Computed values

With r2SCAN, we obtain for monoclinic iron(III) niobate [P2/c, #13] a unit cell volume (Z = 2) of 135.6 Å³.
Calculations on α-germanium with PBEsol yield a unit cell volume (8 atoms) of 182.7 Å³ and a volume per atom of 22.84 Å³.